First-principles data

According to r2SCAN+D3(BJ), hafnium triselenide (HfSe₃) (Cmcm) has a cell volume of 381.2 Å³ and a number of atoms in the cell of 16.
According to r²SCAN, HfZrTi2O8 (C222) has a volume of the conventional unit cell (24 atoms) of 306.7 Å³ and a volume per atom of 12.78 Å³.
At the GGA-PBEsol level, cubic Rb2SiF6 (Fm-3m) shows a volume of the unit cell (Z = 4) of 592.5 Å³ and a volume per atom of 16.46 Å³.
According to r²SCAN, Er1 Ge3 Ir1 (I4mm) has a conventional cell volume (10 atoms) of 190.9 Å³.